Simulation summary

| formula | space group | system | functional | remark | result |
|---|---|---|---|---|---|
| TaNbSe | I4mm, No. 107 | - | rVV10 | - | formation energy from the elements -0.46 eV/atom |
| tri-α-PbO2-type ZnTa₂O₆ | - | - | DFT (r2SCAN) | - | K0 182 GPa |
| Rb₂CdP₂S₆ | P2₁/c, No. 14 | - | hybrid DFT (HSE06) | - | theoretical E_gap 3.90 eV |
| Sr₃ScV₂O₉ | P3̄m1, No. 164 | - | DFT (r2SCAN) | - | mean-field critical temperature 395 K; asymptotic Curie temperature 395 K; magnon band width 643 meV |
| Ni₃TeO₆ | P2₁/c, No. 14 | - | r2SCAN+U | - | B/G 1.85; speed of longitudinal sound waves 6.56 km/s; shear wave velocity 3.68 km/s; vm 4.10 km/s; Debye temperature (ΘD) 560 K; minimum lattice contribution to the thermal conductivity 1.6 W/m·K |
| Ca2LaPI4 | P3m1 | - | DFT (r2SCAN) | - | formation energy from the elements -1.81 eV/atom |
| Sb8Se9S3 | P-1 | - | hybrid DFT (HSE06) | - | theoretical lowest direct bandgap 1.58 eV; theoretical E_gap with SO coupling 1.42 eV; theoretical min. direct gap (incl. SOC) 1.49 eV |
| K3SbTe3 | P213 | - | r2SCAN+rVV10 | - | splitting of the top two valence bands 0.00 eV |
| NaTlTcF6 | P-31c | - | hybrid DFT (HSE06) | - | theoretical lowest direct bandgap 4.32 eV |
| Ba2CoNi4Ge4 | C2/m | - | DFT (r2SCAN) | - | total magnetic moment per atom 0.00 μB/atom |
| RuRh₄In₅ | P4/mmm, No. 123 | - | DFT (r2SCAN) | - | absorption cross section per unit volume of a small sphere in water from 400 to 700 nm 18 μm²/μm³; absorption cross section per unit volume of a small sphere in water from 700 to 1350 nm 6.7 μm²/μm³ |
| LaCuSe₂ | P2₁/c, No. 14 | n-type carriers | r2SCAN+SOC | - | (S²σ/τ)_max at T = 300 K 5.5 ×10¹⁰ W/(m K² s); (S²σ/τ)_max at T = 600 K 16 ×10¹⁰ W/(m K² s); (S²σ/τ)_max at T = 900 K 25 ×10¹⁰ W/(m K² s) |
| Cu₄Au₅Zn | P4/mmm, No. 123 | - | DFT (r2SCAN) | - | copper 3d occupation number per atom 9.8; barycentre of the filled part of the Cu 3d band referenced to the Fermi energy -2.54 eV; gold 5d occupation number per atom 9.8; barycentre of the filled part of the Au 5d band referenced to the Fermi energy -4.90 eV; zinc 3d occupation number per atom 10; barycentre of the filled part of the Zn 3d band referenced to the Fermi energy -7.90 eV |
| Cd₃HgZn₃Se₇ | R3m, No. 160 | - | DFT (r2SCAN) | - | electron effective mass m* 0.08 m0 |
| V₂WCr₂ | Cmcm, No. 63 | - | DFT (r2SCAN) | - | mean net atomic charge of V from Bader analysis 0.54 e; mean net atomic charge of W from Bader analysis -0.75 e; mean net atomic charge of Cr from Bader analysis -0.16 e |
| CoIr | C2/m, No. 12 | - | DFT (r2SCAN) | - | closest Co–Ir contact distance 2.54 Å |
| ZrAgIn | P6₃/mmc, No. 194 | - | DFT (r2SCAN) | - | average Bader volume of Zr 17.2 Å³; average Bader volume of Ag 21.8 Å³; average Bader volume of In 22.3 Å³ |
| film of cubic Co(100) on cubic GaAs(100) | - | - | r2SCAN+rVV10 | - | closest atomic contact across the interface 2.31 Å; interface dipole potential -1.31 eV |
| Y2PdGe3 | Fmmm | - | DFT (r2SCAN) | - | average Bader volume of Y 16.2 Å³; average Bader volume of Pd 23.5 Å³; average Bader volume of Ge 22.7 Å³ |
| Pb₃S₂Te | C2/m, No. 12 | C2/m site ordering | AM05 | doubtful: it includes the strain energy of another functional's geometry | relative energy E_rel (reference: C2/c ordering) -9.704 meV per atom |
| HfO(SO₄) | C2/c, No. 15 | - | DFT (r2SCAN) | - | energy above the ground-state hull 18 meV per atom; cohesive energy per atom 5.77 eV/atom; D_calc 5.11 g/cm3; formation enthalpy with spin-orbit coupling -2.410 eV/atom |
| Cu3NiAl4Se8 | P-4 | - | DFT (r2SCAN) | - | formation energy from the elements -0.71 eV/atom |
| Sc2SnC | R-3m | - | DFT (r2SCAN) | - | intraband plasma frequency 4.80 eV; r.m.s. Fermi speed 6.48 ×10⁵ m/s; ρ0 × λ 17.8 ×10⁻¹⁶ Ω m²; lowest plasma frequency ωp 1.95 eV; largest principal plasma frequency 5.71 eV; ρλ along the most favorable axis 13.5 ×10⁻¹⁶ Ω m² |
| Y3Au4Zn7 | C2/m | - | DFT (r2SCAN) | - | closest Au–Zn contact distance 2.56 Å; first-neighbor distance r(Zn–Zn) 2.59 Å; closest Y–Au contact distance 3.01 Å; closest Y–Zn contact distance 3.07 Å |